DFT results

Fe3Ga4 [#12] | DFT-r2SCAN | isochoric molar heat capacity at 50 K: 44.1 J/(mol K) | isochoric molar heat capacity at 100 K: 105.0 J/(mol K) | isochoric molar heat capacity at 200 K: 151.2 J/(mol K) | isochoric molar heat capacity at 298 K: 163.1 J/(mol K) | isochoric molar heat capacity at 600 K: 171.5 J/(mol K) | isochoric molar heat capacity at 1000 K: 173.6 J/(mol K)